First-principles data

AlNi2Y2 (space group Immm, No. 71) was studied in r2SCAN meta-GGA, where its C44 equals 22.6 GPa, its C55 equals 34.8 GPa and its C66 equals 56.4 GPa.